Compound & Symmetry & Theory & Result \\
\hline
Mo2SSeTe2 & No. 156 & LDA & unit cell volume 124.3 Å³; number of formula units Z 1 \\
FeAsS & No. 4 & r²SCAN & unit cell volume (Z = 4) 171.6 Å³ \\
Sn2Si3C4Ge & P3m1 & HSE & unit cell volume (10 atoms) 143.8 Å³; volume per atom 14.38 Å³ \\
InAlFe4Ti6 & No. 139 & r²SCAN & unit cell volume 346.5 Å³; number of atoms in the cell 24 \\
PdSn2 & Cmce & r²SCAN & unit cell volume 524.2 Å³; number of formula units Z 8 \\
TiTlAg3S4 & No. 215 & r²SCAN & unit cell volume (9 atoms) 233.6 Å³ \\
AlFe4Ta3Sb2 & No. 156 & r²SCAN & unit cell volume (10 atoms) 154.2 Å³; volume per atom 15.42 Å³ \\
SnZnAsSb & No. 24 & GGA-PBEsol & unit cell volume (Z = 4) 446.9 Å³ \\
BeCa2AsP & No. 36 & HSE & unit cell volume 441.2 Å³; number of atoms in the cell 20 \\
CuLaBaTe3 & No. 62 & r²SCAN & unit cell volume (Z = 4) 816.7 Å³ \\
YSm2LiTe5 & No. 15 & r²SCAN & unit cell volume (144 atoms) 4838 Å³ \\
MoZrSeTe3 & P3m1 & r²SCAN+rVV10 & unit cell volume 324.3 Å³; number of atoms in the cell 12 \\
Ni3IrSc2 & No. 166 & r²SCAN & unit cell volume (hexagonal axes, Z = 3) 255.0 Å³; volume per atom 14.17 Å³ \\
IrCo2NiAl4 & Pmm2 & SevenNet-l3i5 (machine-learned potential) & unit cell volume 99.04 Å³; number of formula units Z 1; volume per atom 12.38 Å³ \\
CoTiGe & No. 189 & r²SCAN & unit cell volume (9 atoms) 122.9 Å³ \\
montroydite (HgO) & Pnma & r²SCAN+D3(BJ) & unit cell volume (8 atoms) 129.0 Å³; volume per atom 16.13 Å³ \\
Ni7Pd & P4/mmm & r²SCAN & unit cell volume 89.12 Å³; number of atoms in the cell 8 \\
GaAg2YSi & No. 63 & MACE-MPA-0 (machine-learned potential) & unit cell volume (20 atoms) 387.7 Å³; volume per atom 19.39 Å³ \\
SnCs2I6 double perovskite & - & GGA-PBE & unit cell volume (36 atoms) 1747 Å³; volume per atom 48.52 Å³ \\
Be2Ta3 & No. 127 & r²SCAN & unit cell volume (10 atoms) 140.7 Å³ \\
AgAlSiO4 & I-4 & GGA-PBEsol & unit cell volume 569.7 Å³; number of atoms in the cell 42 \\
ZnLi3 & No. 225 & r²SCAN & unit cell volume (16 atoms) 261.4 Å³ \\
cubic antiperovskite PbSr3O & - & rSCAN & unit cell volume (5 atoms) 138.3 Å³ \\
SrAu2AlSn & P4/nmm & SOGGA11 & unit cell volume (Z = 2) 238.1 Å³; volume per atom 23.81 Å³ \\